DFT results

r²SCAN+U and HSE06 gives BaAgNiF6 (C2) a highest polar longitudinal frequency of 488 cm-1.
r²SCAN and r²SCAN+rVV10 gives SrThBr6 (Pmma) a highest polar longitudinal frequency of 188 cm-1.
r2SCAN meta-GGA predicts that KZn2(BO3)Br2 (R32) has a highest polar longitudinal frequency of 1318 cm-1.
r2SCAN meta-GGA gives BaPr2ZnO5 (I4/mcm) a highest polar longitudinal frequency of 650 cm-1.
r2SCAN meta-GGA predicts that Ag2ScInS4 (I-4) has a highest polar longitudinal frequency of 392 cm-1.
r²SCAN+rVV10 and HSE06 gives C10H10Br4MnN2 (C2/c) a highest polar longitudinal frequency of 3270 cm-1.
r2SCAN meta-GGA predicts that Ag5(AsO4)Se (P4/nmm) has a highest polar longitudinal frequency of 821 cm-1.
r²SCAN and r²SCAN+rVV10 gives Ge3TeSe2 (P3m1) a highest polar longitudinal frequency of 204 cm-1.
PBEsol+U predicts that NiAl2O4 (Imma) has a highest polar longitudinal frequency of 801 cm-1.
r2SCAN meta-GGA gives Zr2Pt2InSb (I-42d) a highest polar longitudinal frequency of 223 cm-1.
r2SCAN meta-GGA gives MgSn(AsO4)2 (C2/m) a highest polar longitudinal frequency of 1004 cm-1.
r²SCAN+U and HSE06 gives CaFe3O5 (Cmcm) a highest polar longitudinal frequency of 710 cm-1.
r²SCAN+U and HSE06 predicts that Rb2FeF5 (Pnma) has a highest polar longitudinal frequency of 568 cm-1.
r²SCAN+U and HSE06 gives Ba2ZrMoO6 (I4/mmm) a highest polar longitudinal frequency of 714 cm-1.
r²SCAN+U and HSE06 predicts that LaTi3O7 (P21/m) has a highest polar longitudinal frequency of 836 cm-1.
r2SCAN meta-GGA gives SrCuAs (P63/mmc) a highest polar longitudinal frequency of 215 cm-1.